Simulation summary

Crystal	Space group	Theory	Result
Pb5Zr2Ti3O15	Pmm2	r²SCAN	volume of the unit cell (25 atoms) 342.8 Å³; volume per atom 13.71 Å³
MgIr6Si4	P-6m2	r²SCAN	volume of the conventional unit cell (Z = 1) 158.0 Å³; volume per atom 14.36 Å³